First-principles data

Crystal & Symmetry & Method & ΔH$_f$ [eV/atom] & observed \\
\hline
CoH & P63/mmc & DFT-PBE & 0.05 & - \\
(HF)$_2$(ClF$_3$) & Cm & r2SCAN+D4 & -1.15 & - \\
Ru3Be & Cmcm & DFT (r2SCAN) & -0.06 & - \\
Y$_3$ZrTe$_4$ & Pm-3m & DFT (r2SCAN) & -1.29 & - \\
L12 Ni$_3$Sn & Pm-3m & DFT-PBEsol & -0.24 & Ni3Sn (LT, P63/mmc): formation enthalpy -93.8 kJ/mol (298 K) \\
Ba2PbHfO6 & Fm-3m & hybrid DFT (HSE06) & -2.57 & - \\
BaCu2O4 & Cmmm & DFT (r2SCAN) & -1.45 & - \\
MoOs & Pm-3m & DFT (r2SCAN) & 0.39 & - \\
NbWC & P4/nmm & DFT-PBEsol & -0.40 & - \\
LiFeO$_2$ & Fd-3m & r2SCAN+U & -1.92 & LiFeO2 (cubic, Fm-3m): formation enthalpy -769 kJ/mol, or -1.993 eV/atom (298 K) \\
Mg2MnH6 & I4/mmm & DFT (r2SCAN) & -0.20 & - \\
Cs$_2$SbBr$_6$ & Fm-3m & HSEsol & -1.24 & Cs2SbBr6 (I41/amd): formation enthalpy -268.3 kcal/mol (298 K) \\
Li4MnRh6P6 & Im-3m & DFT (r2SCAN) & -0.74 & - \\
KMnVO$_4$ & P2$_1$/c & r2SCAN+U & -2.33 & - \\
Li$_3$VO$_4$ & I-42m & DFT (r2SCAN) & -2.54 & - \\
W$_4$Tc & I4/m & DFT (r2SCAN) & 0.03 & - \\
chalcopyrite CuInSe$_2$ & I-42d & r2SCAN+rVV10 & -0.54 & formation enthalpy -200 kJ/mol, or -0.52 eV/atom \\
Li$_2$NiF$_4$ & Cmmm & r2SCAN+U & -2.75 & - \\
Hg3PbF8 & Pm-3m & DFT-PBEsol & -1.66 & - \\
Zr$_4$As$_5$S$_3$ & P4mm & DFT-PBE & -1.06 & - \\
CsNi$_2$Te$_3$ & P-3m1 & r2SCAN+rVV10 & -0.46 & - \\
WCo$_3$B$_2$ & P6/mmm & DFT (r2SCAN) & -0.05 & - \\
Lu6Co6Ni16Al & Fm-3m & DFT (r2SCAN) & -0.34 & - \\
SrEu3O4 & Pm-3m & DFT (r2SCAN) & -3.00 & - \\
Cs$_2$CrF$_4$ & P4/mmm & r2SCAN+U & -2.88 & - \\
LaIrSi3 & I4mm & DFT (r2SCAN) & -0.89 & - \\
CaMo$_2$B$_6$ & P6/mmm & DFT-PBE & -0.34 & - \\
CrTcCl6 & R3 & r2SCAN+U & -1.15 & - \\
Ca2NCl & R-3m & DFT (r2SCAN) & -1.83 & - \\
In$_2$O$_3$ & R-3 & DFT-PBE & -1.48 & In2O3 (Ia-3): formation enthalpy -221.3 kcal/mol, or -1.919 eV/atom (298 K) \\
K$_2$Al$_2$O$_3$F$_2$ & C2/m & DFT (r2SCAN) & -3.12 & - \\
RhPtNiAl$_3$ & P4mm & DFT-PBE & -0.88 & - \\